formula  symmetry  method  density of states at the Fermi level [per eV per atom]
Fe5TmP3  Pnma  r2SCAN  0.46
Pd5V4  I4/mmm  r2SCAN  0.64
In5Mg  P-6m2  r2SCAN  0.44
Ba2IrPdZn6  Fm-3m  r2SCAN  0.22
WTiSi  Pnma  r2SCAN  0.42
scrutinyite (PbO2)  -  r2SCAN  0.024
PdCo3Se8  C2/m  r2SCAN+rVV10  0.52
CaAu3Zn2  Cmcm  r2SCAN  0.31
NbTa2Ti8  C2/m  r2SCAN  1.25
InIrLi2  F-43m  r2SCAN  0.29
Al7Ga2Y3  Cmmm  r2SCAN  0.30
InCuY  P63/mmc  r2SCAN  0.49
HfRu6P4  P-6m2  r2SCAN  0.37
SrCaSi4  P-3m1  r2SCAN  0.17
InZnAg2Mg  P3m1  r2SCAN  0.25
Cu3Au-type PbPt3  -  r2SCAN  0.29